When Ca3ZrSi2O9 (P21/c) is calculated with DFT (r2SCAN), the per-axis rms displacement of Ca atoms from equilibrium at 298 K is 0.085 angstrom, the per-axis rms displacement of Zr atoms from equilibrium at 298 K is 0.066 angstrom, the per-axis rms displacement of Si atoms from equilibrium at 298 K is 0.067 angstrom and the per-axis rms displacement of O atoms from equilibrium at 298 K is 0.095 angstrom. When intermetallic La₈Ir₄Ag (C2/m, no. 12) is calculated with DFT (r2SCAN), the Fermi-level DOS projected onto La 5d orbitals (per eV per La atom) is 0.82, the Fermi-level DOS projected onto La 4f orbitals (per eV per La atom) is 0.069, the Fermi-level DOS projected onto Ir 5d orbitals (per eV per Ir atom) is 0.12 and the Fermi-level DOS projected onto Ag 4d orbitals (per eV per Ag atom) is 0.026. We ran DFT (r2SCAN) on CaPbSSe (R3m, no. 160) and found that its frequency of the lowest Γ-point optical mode (negative values denote imaginary frequencies) is 62.00 cm⁻¹, its mean phonon thermal conductivity κ_ph at a temperature of 300 K is 1.816 W m⁻¹ K⁻¹, its κ_L (⊥ c, 300 K) is 1.843 W m⁻¹ K⁻¹, its lattice thermal conductivity in the c direction at 300 K is 1.762 W m⁻¹ K⁻¹ and its lattice thermal conductivity (κ_xx + κ_yy + κ_zz)/3 at 300 K with one isotope per element is 1.825 W m⁻¹ K⁻¹. When HgBe2Br6 (C2/c) is calculated with r2SCAN+rVV10, the average volume per atom is 27.1 Å3/atom. We ran r2SCAN+rVV10 on La2YInO (P4/mmm) and found that its avg. Bader charge (La) is 1.07 e, its avg. Bader charge (Y) is 1.29 e, its avg. Bader charge (In) is -1.90 e and its avg. Bader charge (O) is -1.52 e. When As vacancy in CuPt-ordered In2AsP (R3m) is calculated with DD-RSH-CAM (remark: further charges may be stable), the transition level (+3/+1) above E_v is 0.02 eV, the transition level (+3/+1) below E_c is 0.85 eV, the transition level (+1/-1) above E_v is 0.75 eV and the transition level (+1/-1) below E_c is 0.12 eV. When intermetallic Zr₂Al₃ (P4/m, no. 83) is calculated with HISS+SOC, the calculated bandgap energy is 0.00 eV. We ran DFT (r2SCAN) on the yttrium tantalum oxide YTaO₄ (Cmc2₁, no. 36) ([001] axis strained uniaxially by -3%) and found that its harmonic average of the effective mass of holes over crystal directions is 1.933 m_e, its strain energy is 8.212 meV per atom and its σ (uniaxial, tension positive) is -6.414 GPa.